Q: What does PBE+D3 give for langasite-type strontium tantalum gallium silicate?
A: The cell volume (Z = 1) is 306.4 Å³.

Q: What does DFT (PBE) give for RhCuAl₂ (#123)?
A: The cell volume (4 atoms) is 53.90 Å³.

Q: What does vdW-DF2 give for BaCoCuP₂ (#119)?
A: The cell volume (10 atoms) is 206.3 Å³.

Q: What does DFT (PBEsol) give for TaNb₆N₇ (#148)?
A: The cell volume (hexagonal axes) is 441.7 Å³ and the number of atoms in the cell is 42.